Computed values

orthorhombic Ag₃Sn(001) contact to tetragonal SnO₂(101) / r2SCAN+rVV10 with HSE06 band edges (remark: this method failed a lab check: a barrier's change between two metals on one substrate) / electron barrier: 0.0337 eV / hole barrier: 2.82 eV